Compound	Symmetry	System	Theory	Lowest optical phonon at the zone centre (negative if imaginary) [cm⁻¹]
Cu2ZrP2	P-3m1	on the lattice of Cu2ZrAs2	SOGGA11	85.51
CdClI	P3m1, trigonal	-	DFT (LDA)	97.37
InGaS2Se	Cmc21, orthorhombic	[010] axis strained uniaxially by -1.5%	SevenNet-0+D3(BJ) (machine-learned potential)	29.79
BaSrPt2Ga2Sn4	Amm2, orthorhombic	-	DFT-PBEsol	57.64
Ba10CaLa	I4/mmm, tetragonal	+2% biaxial strain parallel to (100), zero out-of-plane strain	DFT-PBEsol	24.57
InAlSb2	P-4m2, tetragonal	+1.6% biaxial strain parallel to (001), zero out-of-plane strain	DFT-PBEsol	40.48
ScAg2Al3	P6/mmm, hexagonal	with the lattice vectors of ScCu2Al3	DFT-PBEsol	-97.55
InAl2P2Sb	Cm, monoclinic	-	DFT-PBEsol	64.16